Cu2ZrGeS4 (space group Pm), element: Cu, temperature: 600, vacancies: 0 | PET-MAD, by classical dynamics | activation energy for Cu diffusion in the perfect crystal from MD with a universal potential: 0.44 eV